DFT results

r²SCAN+rVV10 run on Ba3Hf2S7 [Cmmm] finished: energy above hull = 75 meV/atom, cohesive energy = 5.61 eV/atom, density = 5.34 g/cm³, formation energy with spin-orbit coupling = -2.145 eV/atom
r²SCAN+rVV10 run on Cs3LaHo2Se6 [C2/m] (remark: 4f levels left out) finished: energy above hull = 9 meV/atom, density = 5.64 g/cm³
DFT (r2SCAN) run on Cs4Mo5O15(P2O7) [No. 20] finished: energy above hull = 0.0 meV/atom, cohesive energy = 5.33 eV/atom, density = 3.82 g/cm³
r²SCAN+rVV10 run on BaMg5Bi4 [No. 164] finished: energy above hull = 7 meV/atom, cohesive energy = 2.69 eV/atom, density = 5.93 g/cm³, formation energy with spin-orbit coupling = -0.519 eV/atom
DFT (r2SCAN) run on MgZnO2 [No. 122] finished: energy above hull = 69 meV/atom, cohesive energy = 4.45 eV/atom, density = 4.28 g/cm³
r²SCAN+U run on La2FePtO6 [No. 2] finished: energy above hull = 82 meV/atom, density = 8.15 g/cm³, formation energy with spin-orbit coupling = -2.515 eV/atom
r²SCAN+U run on Ba2FePdO6 [No. 225] finished: energy above hull = 78 meV/atom, density = 6.84 g/cm³
DFT (r2SCAN) run on YIn2IO8 [No. 65] finished: energy above hull = 63 meV/atom, cohesive energy = 4.40 eV/atom, density = 6.07 g/cm³, formation energy with spin-orbit coupling = -1.651 eV/atom
DFT (r2SCAN) run on CsCoIO6 [No. 149] finished: energy above hull = 31 meV/atom, cohesive energy = 3.55 eV/atom, density = 4.65 g/cm³, formation energy with spin-orbit coupling = -0.903 eV/atom
DFT (r2SCAN) run on orthorhombic La(CO3)(OH) [No. 19] finished: energy above hull = 0.0 meV/atom, cohesive energy = 5.96 eV/atom, density = 4.46 g/cm³
r²SCAN+rVV10 run on BaTe2 [No. 15] finished: energy above hull = 31 meV/atom, cohesive energy = 3.81 eV/atom, density = 5.38 g/cm³, formation energy with spin-orbit coupling = -1.397 eV/atom
DFT (r2SCAN) run on Rb2SnF6 [No. 164] finished: energy above hull = 0.0 meV/atom, cohesive energy = 4.11 eV/atom, density = 4.43 g/cm³, formation energy with spin-orbit coupling = -2.997 eV/atom
r²SCAN+rVV10 run on RbLiZnTe2 [No. 119] finished: energy above hull = 0.0 meV/atom, cohesive energy = 2.84 eV/atom, density = 4.71 g/cm³, formation energy with spin-orbit coupling = -1.008 eV/atom
r²SCAN+rVV10 run on C5H9CuNO5 [No. 2] finished: energy above hull = 197 meV/atom, cohesive energy = 4.51 eV/atom, density = 1.97 g/cm³
DFT (r2SCAN) run on LiSi2BO6 [Ibam] finished: energy above hull = 13 meV/atom, cohesive energy = 6.25 eV/atom, density = 2.49 g/cm³
DFT (r2SCAN) run on Sr2Cu3O4Br2 [No. 139] finished: energy above hull = 10 meV/atom, cohesive energy = 4.33 eV/atom, density = 4.86 g/cm³